{"compound": "MnO4S", "space_group": "Pmn21", "measured": "MnO4S (α, Cmcm): density 3.46 g/cm³ (X-ray density, from lattice constants)", "method": "r²SCAN+U", "formation energy relative to the convex hull [meV/atom]": 11, "ρ_calc [g/cm^3]": 3.61}
{"compound": "Cd8SeTe7", "space_group": "F-43m", "method": "r²SCAN+rVV10", "formation energy relative to the convex hull [meV/atom]": 7, "cohesive energy E_c [eV/atom]": 2.46, "ρ_calc [g/cm^3]": 5.75, "formation enthalpy with spin-orbit coupling [eV/atom]": -0.529}